r²SCAN+rVV10 run on C11H9ClN4O4 (P-1) finished: electron density-of-states effective mass = 11 m₀, CB effective density of states at 300 K = 8.9e+20 cm⁻³, CB1–CB2 separation = 0.01 eV, effective mass of a hole (m*h) = 13 m₀, mh* (DOS) = 11 m₀, Nv at 300 K = 9.5e+20 cm⁻³
PET-OMat-S (machine-learned potential) run on Ti4CrC4 (I4/m) finished: wavenumber of the lowest-lying optical phonon at the Brillouin zone centre (negative if imaginary) = 125.9 1/cm
r2SCAN meta-GGA run on Ca8AuSn2 (C2/m) finished: electric field gradient (EFG) Vzz at tin nuclei = 6.32 ×10²¹ V/m², Sn-site field-gradient asymmetry parameter = 0.80
r2SCAN meta-GGA run on CaCu3Sn4O12 (Im-3) finished: per-axis rms displacement of Ca atoms from equilibrium at 298 K = 0.106 Å, per-axis rms displacement of Cu atoms from equilibrium at 298 K = 0.068 Å, per-axis rms displacement of Sn atoms from equilibrium at 298 K = 0.054 Å, per-axis rms displacement of O atoms from equilibrium at 298 K = 0.081 Å
r²SCAN+rVV10 with HSE06 band edges run on SnSe(100) (Pnma)/AgGaSe2(101) interface finished: valence band offset ΔEv (positive if lower in AgGaSe2) = 0.62 eV, conduction band offset ΔEc (positive if lower in AgGaSe2) = 0.21 eV
r²SCAN+rVV10 run on CsRb3Ag2P2 (Pm) finished: energy offset between the first and second valence bands = 0.34 eV
DFT (PBEsol) run on tetragonal AgGaS2, (001) biaxial strain, ε = -4.5% finished: wavenumber of the lowest-lying optical phonon at the Brillouin zone centre (negative if imaginary) = 33.58 1/cm
r²SCAN + spin-orbit coupling run on NaNbN2 (R-3m) finished: thermopower S (undoped, T = 600 K) = 286 μV K⁻¹, thermopower S (undoped, T = 900 K) = 146 μV K⁻¹
r2SCAN meta-GGA run on Zr2Cu2Al3 (Cmcm) finished: width of the photon-energy range with hyperbolic dispersion = 0.00 eV, interband ε2 averaged over 800–2500 nm = 40
r2SCAN meta-GGA run on Li2Ba3V2O7Cl4 (C2/m) finished: static εr = 12.2
r²SCAN+rVV10 run on (C10H6)(C8H4N2) (P-1) finished: energy above the convex hull = 379 meV per atom, cohesive energy of the solid = 5.48 eV per atom, density = 1.32 g/cc
r2SCAN meta-GGA run on HfNiPt (P4/nmm) finished: Drude plasma energy ħΩ_p = 3.89 eV, root-mean-square Fermi velocity = 5.07 ×10⁵ m/s, ρλ = 17.9 ×10⁻¹⁶ Ω m², plasma frequency along the direction where it is lowest = 3.12 eV, maximum plasma frequency = 4.22 eV, ρλ product along the best axis = 14.9 ×10⁻¹⁶ Ω m²